First-principles data

Compound & Symmetry & Method & Result \\
\hline
trigonal ScAlB$_{2}$N$_{4}$ & #156 & SevenNet-0 (machine-learned potential) & conventional cell volume 71.99 Å³; number of formula units Z 1; volume per atom 8.998 Å³ \\
monoclinic SrCuIn & #12 & HSE06 & cell volume V 315.8 Å³; number of formula units Z 4 \\
monoclinic Hf$_{4}$NiCuAs$_{2}$ & #6 & r2SCAN & unit cell volume 137.8 Å³; number of atoms in the cell 8; volume per atom 17.22 Å³ \\
rhombohedral AgZn & #166 & PBEsol & volume of the conventional unit cell (hexagonal axes, 6 atoms) 92.25 Å³ \\
tetragonal Sc$_{2}$FeSn$_{4}$Ge$_{2}$ & #139 & GAM & unit-cell volume (Z = 2) 388.8 Å³; volume per atom 21.60 Å³ \\
ScAgCuSn & F-43m & BEEF-vdW & unit-cell volume 299.4 Å³; number of formula units Z 4; volume per atom 18.71 Å³ \\
rhombohedral In$_{3}$S$_{4}$ & #166 & rev-vdW-DF2 & unit cell volume (hexagonal axes, Z = 3) 472.0 Å³; volume per atom 22.47 Å³ \\
monoclinic Nb$_{2}$TeS$_{3}$ & #6 & r2SCAN+rVV10 & cell volume 131.2 Å³; number of formula units Z 1 \\